Calculated properties

[r2SCAN+SOC] beta-NbON, hole transport: thermoelectric power at 600 K and a carrier density of 1e+18 cm⁻³ = 744 μV/K, thermoelectric power at 600 K and a carrier density of 1e+19 cm⁻³ = 546 μV/K, thermoelectric power at 600 K and a carrier density of 1e+20 cm⁻³ = 350 μV/K, thermoelectric power at 600 K and a carrier density of 1e+21 cm⁻³ = 177 μV/K
[r2SCAN+U, with HSE06's ε∞] perovskite HoVO3: wavenumber of the highest vibrational mode at the Brillouin zone center with TO–LO splitting = 740 cm⁻¹
[r2SCAN+rVV10] trigonal La3SI7 in No. 156: distance to the convex hull = 99 meV per atom, E_coh = 4.15 eV per atom, mass per unit volume = 4.54 g/cm^3, formation energy with SOC = -1.781 eV per atom
[r2SCAN+U] triclinic Sr6MgW4O18 in No. 1: shortest W–O bond length = 1.78 Å, shortest Mg–O bond length = 2.00 Å, shortest Sr–O bond length = 2.34 Å